Calculated properties

| Compound | Symmetry | Method | E$_{hull}$ [meV per atom] | E$_{coh}$ per atom [eV atom⁻¹] | Density ρ [g cm⁻³] |
|---|---|---|---|---|---|
| monoclinic C$_{7}$H$_{6}$ClN$_{3}$ | P2$_{1}$/c | r2SCAN+rVV10 | 340 | 4.90 | 1.60 |
| orthorhombic K$_{2}$NaVS$_{4}$ | Pmn2$_{1}$ | r2SCAN+rVV10 | 62 | 3.81 | 2.06 |